Computed values

Formula	Space group	Theory	Result
Ti8Rh	I4/mmm	HSE06	cell volume (Z = 2) 294.7 Å³
AlSb	#119	LDA	cell volume V (Z = 2) 89.60 Å³
Ge2O6Ti	#5	PBEsol	volume of the conventional unit cell 273.3 Å³; number of formula units Z 2; volume per atom 15.19 Å³
CsNi2Se2	Cmmm	r2SCAN	cell volume V 469.6 Å³; number of atoms in the cell 20
GePbSn2	#115	r2SCAN	cell volume (Z = 1) 133.8 Å³
Cu2Sc	#191	LDA	cell volume V (3 atoms) 43.26 Å³; volume per atom 14.42 Å³
Mg3N7Zr4	#146	r2SCAN	volume of the conventional unit cell (hexagonal axes) 482.6 Å³; number of formula units Z 3
AgAlS2	#43	r2SCAN	cell volume 677.3 Å³; number of formula units Z 8